- Sr$_2$Pd$_3$CuSi$_2$ [No. 156]: r2SCAN meta-GGA electronic DOS at the Fermi energy 0.46 per eV per atom
- Au$_2$MnGe [No. 51]: r2SCAN meta-GGA gold 5d occupation number per atom 9.7, occupied Au 5d band center relative to the Fermi level -5.10 eV, manganese 3d occupation number per atom 5.5, occupied Mn 3d band center relative to the Fermi level -3.47 eV, germanium 4s occupation number per atom 1.7, occupied Ge 4s band center relative to the Fermi level -8.65 eV
- 3R-tantalum disulfide: r2SCAN meta-GGA smallest principal plasma frequency ħω_p 0.55 eV, principal plasma energy ratio ħω_p,mid/ħω_p,max 1, α$_{sol}$ (flat surface) 70 %, T$_{vis}$ (daylight, 10 nm thick film) 72 %, −ε$_1$/ε$_2$ at 633 nm 0.00, optical reflectance for 633 nm light 22 %
- tetragonal AlInAs$_2$ (100) [zincblende (110)]/cubic ZnSe (110) stack: r²SCAN+rVV10 with HSE06 band edges (remark: not checked against measurements) barrier height for holes going from AlInAs$_2$ to ZnSe 0.96 eV, barrier height for electrons going from ZnSe to AlInAs$_2$ 0.02 eV
- LaRhGa$_3$ [No. 107], at the lattice parameters of LaRhSi$_3$: DFT (PBEsol) lowest zone-centre optic mode frequency (negative when imaginary) 57.79 cm⁻¹
- CsLu2F8 [Cmmm]: r²SCAN shifted to the HSE06 gap RI (long-wavelength limit) 1.56, high-frequency relative permittivity 2.44, n at 589 nm 1.58, Δn (long-wavelength limit) 0.178, birefringence Δn at 589 nm 0.211, ν$_d$ 36
- Li3UTe4 [P2/c]: r²SCAN+rVV10 density of states effective mass for electrons 9.5 m_e, effective density of states in the conduction band at 300 K 7.4e+20 cm^-3, CB1–CB2 separation within the CBM spin channel 0.00 eV, hole effective mass 0.82 m_e, valence band DOS mass 2.4 m_e, hole effective density of states (Nv) at 300 K 9.4e+19 cm^-3
- C24H30CdN4O10S2 [C2]: r²SCAN+rVV10 valence band DOS mass 12 m_e, hole effective density of states (Nv) at 300 K 1.1e+21 cm^-3, energy spacing of the two uppermost valence bands 0.03 eV
- NiRh5Pt4 [P4/mmm]: r2SCAN meta-GGA avg. Im ε$_{inter}$ for λ from 800 to 2500 nm 80
- Na$_2$MoO$_2$F$_4$ [No. 14]: r²SCAN shifted to the HSE06 gap refractive index for 589 nm light polarised parallel to the b-axis 1.56, 589 nm refractive index for polarization 41° off the c-axis 1.60, refractive index at 589 nm in a direction 39° from the a axis 1.76
- Nb$_5$Au$_2$ [No. 139]: r2SCAN meta-GGA volume-specific absorption cross-section σ$_{abs}$/V of a small sphere in H₂O (400–700 nm) 11 μm²/μm³, volume-specific absorption cross-section σ$_{abs}$/V of a small sphere in H₂O (700–1350 nm) 4.6 μm²/μm³
- InGa6P7 [Imm2], +0.8% biaxial strain in the (001) plane: GFN1-xTB (tight binding) strain energy 0.944 meV/atom, mean biaxial stress (tension positive) 0.822 GPa
- Lu$_2$NiIn$_2$Sn$_4$ [No. 65], (151) face, NSP calculation: r2SCAN meta-GGA surface energy 0.91 J/m^2
- monoclinic Cu$_2$GeSe$_3$ (010) deposited on orthorhombic LaInO$_3$ (100): r²SCAN+rVV10 work of separation W$_{sep}$ 1.20 J/m^2, minimum distance across the interface d$_{min}$ 1.83 Å, interface dipole 1.35 eV
- La$_2$STeH$_2$ [No. 164]: r2SCAN meta-GGA cell length a 4.154 Å, c lattice constant 8.229 Å, ρ 5.934 g/cm³, nearest-neighbor distance averaged over all atoms 2.650 Å, mean Te–neighbor distance (12 nearest neighbors) 3.278 Å
- Na4Al3Si3O12Cl [P-43n]: r2SCAN meta-GGA (remark: signs depend on the cell's orientation) linear electro-optic coefficient r$_{41}$ -0.11 pm/V